Crystal	Symmetry	Functional	Vibrational contribution to the entropy at 50 K [J/(mol K)]	Vibrational contribution to the entropy at 100 K [J/(mol K)]	Vibrational contribution to the entropy at 200 K [J/(mol K)]	Vibrational contribution to the entropy at 298 K [J/(mol K)]	Vibrational contribution to the entropy at 600 K [J/(mol K)]	Vibrational contribution to the entropy at 1000 K [J/(mol K)]
MgP2	No. 96	r2SCAN meta-GGA	5.1	18.9	48.0	71.4	119.4	156.6
warwickite MgScO(BO3)	-	r2SCAN meta-GGA	2.8	16.8	58.8	98.7	193.2	274.4
NH4FeBr3	No. 1	r2SCAN+U+rVV10	40.5	101.7	188.1	244.8	351.9	441.0
MgZnSe2	No. 26	r2SCAN+rVV10	18.4	50.0	102.0	137.6	204.8	255.2
BeZnSi2P4	No. 82	r2SCAN meta-GGA	7.2	33.6	98.4	155.2	277.6	376.0
YMgScSe4	No. 74	r2SCAN+rVV10	28.0	85.4	179.9	244.3	362.6	450.8
Sr6TeSe5	No. 12	r2SCAN+rVV10	66	197	379	493	700	852
Na2PtTeO6	No. 163	r2SCAN meta-GGA	12	45	121	188	336	457
ZnSnTeO6	No. 150	r2SCAN meta-GGA	9.0	38.7	103.5	162.0	294.3	402.3
Ti2Ni2Sn	No. 136	r2SCAN meta-GGA	9.0	42.0	106.0	150.5	234.5	298.0
MnFeSi2O6	No. 15	r2SCAN+U	10	40	108	168	305	423
Y2BeO4	No. 62	r2SCAN meta-GGA	7.0	27.3	77.7	123.2	224.7	308.0
Sr6Al7O16	No. 220	r2SCAN meta-GGA	35	139	365	557	980	1328
RbBiF6	No. 148	r2SCAN meta-GGA	45.6	107.2	198.4	263.2	392.0	491.2
CoZr6Cl15	No. 229	r2SCAN meta-GGA	77	238	515	711	1078	1355
Ba2SrBiO6	No. 14	r2SCAN meta-GGA	38	108	223	305	467	592